monoclinic Hf₂SiGe₃N₈ (C2/m)
functional: TM
remark: doubtful: it includes the strain energy of another functional's geometry
energy relative to the composition-weighted average of Si₃Ge₃N₈ and Hf₃Ge₃N₈ in their R-3m forms: 107.6 meV/atom